DFT results

[r2SCAN+rVV10] Au3SnBi2 (Cmcm): ε_2 at 0.5 eV excluding the intraband (Drude) term = 132, ε_2 at 0.75 eV excluding the intraband (Drude) term = 66, ε_2 at 1 eV excluding the intraband (Drude) term = 38, ε_2 at 1.25 eV excluding the intraband (Drude) term = 25, ε_2 at 1.5 eV excluding the intraband (Drude) term = 19, ε_2 at 2 eV excluding the intraband (Drude) term = 17
[r2SCAN] orthorhombic Co2NiRh (Pmma, no. 51): ε_2 at 3 eV excluding the intraband (Drude) term = 15, ε_2 at 5 eV excluding the intraband (Drude) term = 4.9